DFT results

* melt-quenched amorphous B₂O₃–Na₂O–SiO₂–ZnO (46.8 mol% B₂O₃, 14.5 mol% Na₂O, 29 mol% SiO₂, 9.7 mol% ZnO): r2SCAN+rVV10 (remark: a learned potential made the glass) lattice vibrational entropy at 300 K 1.84 k_B per atom, zero-point energy (ZPE) 111 meV atom⁻¹
* a-Co₇₅Ti₁₄B₁₁: r²SCAN (remark: a learned potential made the glass) lattice vibrational entropy at 300 K 3.30 k_B per atom, zero-point energy (ZPE) 42.6 meV atom⁻¹
* amorphous Fe48Co22Si19P11: r²SCAN (remark: a learned potential made the glass) lattice vibrational entropy at 300 K 3.20 k_B per atom, zero-point energy (ZPE) 43.3 meV atom⁻¹
* melt-quenched amorphous ZnO–SnO₂–GeO₂–WO₃ (46 mol% ZnO, 23 mol% SnO₂, 17 mol% GeO₂, 14 mol% WO₃): r2SCAN+rVV10 (remark: a learned potential made the glass) lattice vibrational entropy at 300 K 2.56 k_B per atom, zero-point energy (ZPE) 68.2 meV atom⁻¹
* melt-quenched amorphous Zr₀.₅₃Ba₀.₄₇O₀.₉₃N₀.₄: r2SCAN+rVV10 (remark: a learned potential made the glass) lattice vibrational entropy at 300 K 3.05 k_B per atom, zero-point energy (ZPE) 55.3 meV atom⁻¹
* amorphous Hf48Si35Al17 oxide: r2SCAN+rVV10 (remark: a learned potential made the glass) lattice vibrational entropy at 300 K 2.06 k_B per atom, zero-point energy (ZPE) 84.2 meV atom⁻¹
* melt-quenched amorphous SiO₂–Li₂O (80.2 mol% SiO₂, 19.8 mol% Li₂O): r2SCAN+rVV10 (remark: a learned potential made the glass) lattice vibrational entropy at 300 K 1.76 k_B per atom, zero-point energy (ZPE) 97.9 meV atom⁻¹
* melt-quenched amorphous Te₄₇As₃₁Ge₂₂: r2SCAN+rVV10 (remark: a learned potential made the glass) lattice vibrational entropy at 300 K 5.30 k_B per atom, zero-point energy (ZPE) 23.0 meV atom⁻¹
* melt-quenched amorphous Ta₂O₅–SiO₂–ZrO₂–Y₂O₃ (25 mol% Ta₂O₅, 39.5 mol% SiO₂, 28.9 mol% ZrO₂, 6.6 mol% Y₂O₃): r2SCAN+rVV10 (remark: a learned potential made the glass) lattice vibrational entropy at 300 K 2.21 k_B per atom, zero-point energy (ZPE) 79.6 meV atom⁻¹
* melt-quenched amorphous C₉₁H₉ (ρ = 3.464 g/cm³): r2SCAN+rVV10 (remark: a learned potential made the glass; the glass is under strong stress) lattice vibrational entropy at 300 K 0.314 k_B per atom, zero-point energy (ZPE) 201 meV atom⁻¹
* a-Co₄₄P₂₅Fe₁₆Ta₁₅: r²SCAN (remark: a learned potential made the glass) lattice vibrational entropy at 300 K 3.40 k_B per atom, zero-point energy (ZPE) 41.0 meV atom⁻¹
* a-Mg₅₄Ti₂₁Fe₁₈Ni₇: r²SCAN (remark: a learned potential made the glass; the alloy has partly unmixed) lattice vibrational entropy at 300 K 3.76 k_B per atom, zero-point energy (ZPE) 34.7 meV atom⁻¹
* a-W₅₉Mo₃₃Ta₈: r²SCAN (remark: a learned potential made the glass; some cells are partly ordered) lattice vibrational entropy at 300 K 4.40 k_B per atom, zero-point energy (ZPE) 27.3 meV atom⁻¹
* melt-quenched amorphous HfO₂-SiO₂ (molar ratio 63:37): r2SCAN+rVV10 (remark: a learned potential made the glass) lattice vibrational entropy at 300 K 2.18 k_B per atom, zero-point energy (ZPE) 81.0 meV atom⁻¹
* amorphous As31Sb26S25Se18: r2SCAN+rVV10 (remark: a learned potential made the glass) lattice vibrational entropy at 300 K 4.77 k_B per atom, zero-point energy (ZPE) 28.2 meV atom⁻¹
* melt-quenched amorphous SiO₂-GeO₂ (molar ratio 92:8): r2SCAN+rVV10 (remark: a learned potential made the glass; the cells have voids) lattice vibrational entropy at 300 K 1.70 k_B per atom, zero-point energy (ZPE) 103 meV atom⁻¹
* melt-quenched amorphous SiO₂–B₂O₃–Al₂O₃ (54 mol% SiO₂, 24.1 mol% B₂O₃, 21.9 mol% Al₂O₃): r2SCAN+rVV10 (remark: a learned potential made the glass) lattice vibrational entropy at 300 K 1.67 k_B per atom, zero-point energy (ZPE) 108 meV atom⁻¹
* melt-quenched amorphous Ta₂O₅–La₂O₃–Nb₂O₅–TiO₂ (45.9 mol% Ta₂O₅, 27.5 mol% La₂O₃, 10.1 mol% Nb₂O₅, 16.5 mol% TiO₂): r2SCAN+rVV10 (remark: a learned potential made the glass) lattice vibrational entropy at 300 K 2.56 k_B per atom, zero-point energy (ZPE) 67.2 meV atom⁻¹
* a-B₁₀Co₄₀Fe₅₀: r²SCAN (remark: a learned potential made the glass; some cells are partly ordered) lattice vibrational entropy at 300 K 3.30 k_B per atom, zero-point energy (ZPE) 42.4 meV atom⁻¹
* melt-quenched amorphous Si₀.₉₅Mg₀.₀₅O₁.₅₂N₀.₂₉: r2SCAN+rVV10 (remark: a learned potential made the glass; the cells have voids) lattice vibrational entropy at 300 K 1.58 k_B per atom, zero-point energy (ZPE) 105 meV atom⁻¹
* melt-quenched amorphous In₂O₃-Ga₂O₃ (38 mol% Ga₂O₃, balance In₂O₃): r2SCAN+rVV10 (remark: a learned potential made the glass) lattice vibrational entropy at 300 K 2.57 k_B per atom, zero-point energy (ZPE) 64.0 meV atom⁻¹
* amorphous Ge34Si23Se43: r2SCAN+rVV10 (remark: a learned potential made the glass) lattice vibrational entropy at 300 K 4.13 k_B per atom, zero-point energy (ZPE) 36.1 meV atom⁻¹
* amorphous La38Ti33Hf29 oxide: r2SCAN+rVV10 (remark: a learned potential made the glass) lattice vibrational entropy at 300 K 2.57 k_B per atom, zero-point energy (ZPE) 64.0 meV atom⁻¹
* amorphous Hf80Lu12Ti8 oxide: r2SCAN+rVV10 (remark: a learned potential made the glass) lattice vibrational entropy at 300 K 2.45 k_B per atom, zero-point energy (ZPE) 67.3 meV atom⁻¹